Simulation summary

Compound & Symmetry & Case & Method & Remark & Result \\
\hline
Y₃Pt₂Sn₃ & Cmcm, orthorhombic & - & r²SCAN & - & average interband contribution to Im(ε) in the 800–2500 nm range 27 \\
GeAs₃ & R3̄m, rhombohedral & - & r2SCAN+rVV10 & - & As–As nearest-neighbor distance 2.45 Å; distance between the nearest germanium and arsenic atoms 2.55 Å \\
Ca₃YNP₂ & Immm, orthorhombic & +1.5% uniaxial strain parallel to [001] & PBEsol & - & volume per atom 21.9 A^3/atom \\
Na₃Mn₂CrS₆ & C2/m, monoclinic & - & r²SCAN & - & magnetization M 0.00 μB per atom \\
WFe₅P₃ & Amm2, orthorhombic & - & r²SCAN & - & incompressibility 179 GPa \\
Y₂Rh₂Ir₃B₄ & Fmmm, orthorhombic & - & r²SCAN & - & Fermi-level density of states 0.32 per eV per atom \\
Zr₆ON₂ & Pnnm, orthorhombic & (1 0 2) slab & r²SCAN & - & WF 2.89 eV \\
Cs₃Ca₂US₆ & C2/m, monoclinic & - & r2SCAN+rVV10 & - & cesium 5p occupation number per atom 6.0; occupied Cs 5p band center relative to the valence band maximum -8.41 eV; uranium 6d occupation number per atom 2.7; uranium 5f occupation number per atom 2.8; occupied U 5f band center relative to the valence band maximum -0.82 eV; sulfur 3p occupation number per atom 5.0 \\
Bi₆FeTi₄O₁₈ & Fmm2, orthorhombic & - & HSE06 & - & calculated band gap 1.11 eV \\
Ni₈In & I4/mmm, tetragonal & NM calculation & r²SCAN & - & near-Fermi-level density of states (DOS, window half-width ≈ 0.4 eV) 1.871 states/eV per atom; ΔE relative to the ferromagnetic (FM) start 50.04 meV per Ni atom \\
Sr₅O(PO₄)₃ & P6₃/m, hexagonal & - & r2SCAN and HSE06 & - & electronic contribution to the dielectric constant 2.66; lattice contribution to the static dielectric constant 6.48; index of refraction 1.63; double refraction 0.018; below-bandgap Fresnel reflectance 0.058; high-frequency polarizability α∞ 25.7 Å³ per formula unit \\
CuAg5Sn2 & Pm & -1.5% uniaxial strain along [001], other dimensions held & PBEsol & - & near-Fermi-level density of states (DOS, window half-width ≈ 0.2 eV) 0.258 states/eV per atom \\
La₄Sn₃ & I4̄3d, cubic & - & optB86b-vdW & doubtful: it includes the strain energy of another functional's geometry & ΔHf -0.82 eV per atom \\
FeCo6Ga & P-6m2 & - & r²SCAN & - & slope of ln(magnetic moment) vs. ln(volume) 0.69; bulk modulus −V(∂P/∂V) 191 GPa \\
NaBaSb & F4̄3m, cubic & - & HSE06 & - & calculated band gap 1.83 eV \\
ZrTeS & C2/m & - & r2SCAN+rVV10 & - & ⟨q_Bader⟩(Zr) 1.98 e; ⟨q_Bader⟩(Te) -0.86 e; ⟨q_Bader⟩(S) -1.12 e \\